First-principles data

DFT-LDA predicts that NbAu3 [P4/nmm] has a volume of the conventional unit cell of 135.4 Å³ and a number of formula units Z of 2.
r2SCAN+rVV10 gives Ga₄Te₃ [Pnnm, #58] a volume of the conventional unit cell of 739.2 Å³, a number of atoms in the cell of 28 and a volume per atom of 26.40 Å³.
MACE-MPA-0 (machine-learned potential) gives W₃Ti₂SiC₆ [P6̄2m, #189] a volume of the conventional unit cell (12 atoms) of 140.8 Å³.
HSE06 hybrid DFT gives Ta9VO25 [I-4] a volume of the conventional unit cell of 945.7 Å³, a number of atoms in the cell of 70 and a volume per atom of 13.51 Å³.
DFT (PBEsol) predicts that K7TaO6 [R3] has a volume of the conventional unit cell (hexagonal axes) of 740.3 Å³, a number of atoms in the cell of 42 and a volume per atom of 17.63 Å³.
MACE-MPA-0+D3(BJ) (machine-learned potential) gives K₂LiAg₃V₂O₈ [P4̄, #81] (remark: doubtful: it relaxed to a cell whose proportions differ from the given one's by over 8%) a volume of the conventional unit cell (16 atoms) of 236.2 Å³.
HSE06+D3(BJ) gives GaSe₂ [P1̄, #2] a volume of the conventional unit cell (6 atoms) of 145.2 Å³.
DFT (PBEsol) predicts that Zr2BN [Cmcm] has a volume of the conventional unit cell (16 atoms) of 201.5 Å³ and a volume per atom of 12.59 Å³.